DFT results

| compound | space group | case | functional | net moment [μB per atom] |
|---|---|---|---|---|
| Pd5Ni | C2/m | on the lattice of Pd5Au | GGA-PBEsol | 0.46 |
| FePtCu2 | P4mm | - | HSE | 0.86 |
| Sr2RuO5 | Pnma | - | r²SCAN | 0.00 |
| Ta7Fe6(10-11) | R-3m | 8.4-Å-thick slab | GGA-PBEsol | 0.63 |
| FrUSe2 | P6_3/mmc | - | r2SCAN+rVV10 | 0.75 |
| V6Zn | R-3 | - | r²SCAN | 0.00 |
| Fe2PtNi9 | P4/mmm | - | r²SCAN | 1.08 |
| K2Al(IO3)6 | R-3 | - | r²SCAN | 0.03 |